DFT results

Formula  Symmetry  Functional  Result
RaCaPd2O6  P3m1  r2SCAN+D3(BJ)  conventional cell volume 147.6 Å³; number of atoms in the cell 10; volume per atom 14.76 Å³
La2IrGe2  C2/m  r2SCAN  unit cell volume (Z = 4) 477.6 Å³
ScAg3Sb2  P4mm  r2SCAN+rVV10  unit cell volume 1565 Å³; number of formula units Z 12
C17H15NO4  P1  r2SCAN+D4  conventional cell volume (Z = 1) 345.9 Å³
CdI2-type MgCl2  -  r2SCAN+rVV10  volume of the conventional unit cell (3 atoms) 66.24 Å³
B4P3As  R3m  PBEsol  unit cell volume (hexagonal axes) 288.8 Å³; number of atoms in the cell 24
Y7CdGa16  P6/mmm  r2SCAN  volume of the unit cell (24 atoms) 499.9 Å³
CsCl-type FeSi  -  PBEsol  unit cell volume (Z = 1) 20.38 Å³
Ni3Pd  Fm-3m  PBEsol  volume of the unit cell (16 atoms) 186.2 Å³
Na3Ba3BiP2  P-6  SevenNet-l3i5 (machine-learned potential)  volume of the unit cell (9 atoms) 290.2 Å³
Au2InSbO4  P2/m  PBEsol  unit-cell volume 125.9 Å³; number of formula units Z 1; volume per atom 15.74 Å³
CdMgSSe  R3m  LDA  volume of the conventional unit cell (hexagonal axes) 295.4 Å³; number of formula units Z 3
Rh4Ni3  Cm  PET-OMat-S (machine-learned potential)  unit cell volume (Z = 2) 178.9 Å³; volume per atom 12.78 Å³
Sn8Si(SCN)7NSF8  Cm  HSE06+D3  conventional cell volume 1559 Å³; number of formula units Z 2
WMoGeSi3  Cm  PBE  unit cell volume 170.4 Å³; number of formula units Z 2; volume per atom 14.20 Å³
Ta2TiC3  I4/mmm  PBEsol  volume of the unit cell (Z = 2) 127.6 Å³
Ge3Si4C3  Cm  PET-OMAD-S (machine-learned potential)  unit cell volume (Z = 2) 283.0 Å³
monoclinic AgO  -  PBE  conventional cell volume (Z = 4) 114.9 Å³; volume per atom 14.36 Å³
Pt3Cu12Au  P4/mmm  r2SCAN  unit cell volume 201.9 Å³; number of formula units Z 1; volume per atom 12.62 Å³
Sn4Zn2S3Se3  P3m1  LDA  cell volume V 333.5 Å³; number of formula units Z 1
Mn3WB8  Fmmm  r2SCAN  unit-cell volume 405.0 Å³; number of formula units Z 4
Sm2MnRhO6  P-1  r2SCAN+U  unit cell volume 235.4 Å³; number of atoms in the cell 20
Cd3ZnTe4  P3m1  LDA  unit cell volume 255.8 Å³; number of formula units Z 1
Ge3TeSe2  C2/m  r2SCAN+rVV10  unit cell volume 612.2 Å³; number of atoms in the cell 24
Zr2WPdSi4  Pm  r2SCAN  unit cell volume 127.5 Å³; number of atoms in the cell 8
Ta3Pd2  I4/mmm  SevenNet-0 (machine-learned potential)  unit cell volume 170.4 Å³; number of formula units Z 2
Sr2TeBrCl  P3m1  r2SCAN+rVV10  unit cell volume 166.9 Å³; number of formula units Z 1
Zr3Nb2GaAl3  P-3m1  r2SCAN  cell volume 333.0 Å³; number of atoms in the cell 18; volume per atom 18.50 Å³
La3Y2Sb3As  P63/mcm  r2SCAN  conventional cell volume (18 atoms) 533.5 Å³; volume per atom 29.64 Å³
HfOS  P213  r2SCAN+rVV10  cell volume V 181.6 Å³; number of formula units Z 4
In2AsSb  I-42d  GAM  volume of the conventional unit cell 553.8 Å³; number of formula units Z 4
InAlSnO5  P2/m  r2SCAN+rVV10  unit cell volume 178.7 Å³; number of formula units Z 2